Calculated properties

| Crystal | Space group | Case | Method | Remark | E$_{ads}$(dissociated H$_{2}$O, adjacent fragments, r2SCAN) [eV] |
|---|---|---|---|---|---|
| Ir3Si | Cmcm | (131) surface | DFT-r2SCAN | on (131), O next to Si, H to Ir | -1.80 |